First-principles data

Nb$_4$SeS$_3$ (space group No. 187) by PBEsol => total magnetic moment per formula unit 0.00 μB
LaTcN3 (space group C2/c) by r²SCAN => magnetic moment per formula unit 0.00 μB
MnCu2SiS4 (space group Pmn21) by HSE06 (remark: other calculations of this phase find no net moment) => magnetic moment per formula unit 5.00 μB
LaRuSiO5 (space group C2/c) by HSE06 => net magnetic moment per formula unit 0.00 μB